Computed values

According to r2SCAN, PdNi [R-3m] has a total magnetic moment per formula unit of 1.15 μB.
According to r2SCAN, Os2BaO6 [P4/m] has a total spin moment of 0.00 μB per formula unit.
According to r2SCAN, Nb3Sc2Si3 [Cmcm] has a total magnetic moment of 0.00 μB/formula unit.
At the optB86b-vdW level, Co2TiSc [P4/mmm] shows a total spin moment of 0.87 μB/formula unit.
At the r2SCAN level, AgMgP [F-43m] shows a magnetic moment per formula unit of 0.00 μB.
At the PBEsol level, MnZnGe [P4/nmm] (remark: not the ground state) shows a total spin moment per formula unit of 1.84 μB.
According to r2SCAN, Mn2ZnS4 [Fd-3m] has a total spin moment per formula unit of 8.00 μB.
According to r²SCAN+D4, Ru2USi2 [I4/mmm] has a magnetic moment of 2.31 μB per formula unit.